{"formula": "PBr5", "sg": "P-43m, no. 215", "xc": "r2SCAN+D4", "cell volume V [Å³]": 219.7, "number of formula units Z": 1}
{"formula": "Ca2TiSnO6", "sg": "P4/mmm, no. 123", "xc": "PET-OMat-S (machine-learned potential)", "cell volume V (10 atoms) [Å³]": 126.3}
{"formula": "La2MgSnO6", "sg": "R-3, no. 148", "xc": "r2SCAN", "cell volume V (hexagonal axes) [Å³]": 386.7, "number of formula units Z": 3}
{"formula": "NbZn", "sg": "P4/nmm, no. 129", "xc": "r2SCAN", "cell volume V [Å³]": 66.69, "number of atoms in the cell": 4, "volume per atom [Å³]": 16.67}
{"formula": "Li3ScU2S6", "sg": "C2/m, no. 12", "xc": "r2SCAN", "cell volume V (24 atoms) [Å³]": 489.1}
{"formula": "Y3MgIr2PdZn2", "sg": "Amm2, no. 38", "xc": "r2SCAN", "cell volume V (Z = 2) [Å³]": 352.4}
{"formula": "Re4CoAl3", "sg": "P4/mmm", "xc": "r2SCAN", "cell volume V (Z = 1) [Å³]": 108.6, "volume per atom [Å³]": 13.58}
{"formula": "CrS", "sg": "C2/c", "xc": "r2SCAN+D3", "remark": "D3 may have made this false", "cell volume V [Å³]": 129.8, "number of formula units Z": 4}